[HSE06+D3] trigonal Tl2Se in P-3m1: density = 8.87 g/cm³, energy above competing phases = 15 meV/atom; vs experiment: Tl2Se (phase not stated): density = 9.05 g/cm³ (298 K)
[r²SCAN+rVV10] amorphous Zn53In47 oxide (remark: a learned potential made the glass): density = 6.319 g/cm³, Young's modulus = 103.258 GPa, mean coordination of the cations = 4.826, mean bond length = 2.079 Å, formation energy = -1.660 eV/atom